First-principles data

| Compound | Space group | Method | Remark | Enthalpy of formation [eV atom⁻¹] | experimental value |
|---|---|---|---|---|---|
| Y6AuS5 | C2/m | DFT-r2SCAN | - | -2.0 | - |
| Al2CaHf2MgO12Y2 | I-42d | DFT-r2SCAN | - | -3.6 | - |
| scandium sulfide (Sc3S4) | C2/m | r2SCAN+rVV10 | - | -2.2 | - |
| lead calcium telluride (Pb4CaTe5) | I4/mmm | DFT (LDA) | doubtful: it includes the strain energy of another functional's geometry | -0.6 | - |
| LiNO2 | Imm2 | MACE-MPA-0 (machine-learned potential) | - | -1.1 | LiNO2 (phase not stated): formation enthalpy = -372.4 kJ/mol (298 K) |
| Ba2S3 | I41md | DFT-r2SCAN | - | -1.9 | - |
| Na4Y2ScInTe8 | C2/m | DFT-PBEsol | - | -1.1 | - |
| indium gallium arsenide (In5Ga2As7) | R3m | DFT-r2SCAN | - | -0.4 | - |
| Cl3FK2Sn | Cc | DFT-r2SCAN | - | -2.0 | - |
| hafnium osmium silicide (Hf2OsSi2) | C2/m | DFT-r2SCAN | doubtful: it includes the strain energy of another functional's geometry | -0.8 | - |
| iron cobalt boride (FeCo2B) | Cmcm | DFT-r2SCAN | - | -0.2 | - |
| strontium peroxide | I4/mmm | DFT-PBEsol | - | -2.0 | formation enthalpy = -633.4 kJ/mol (298 K) |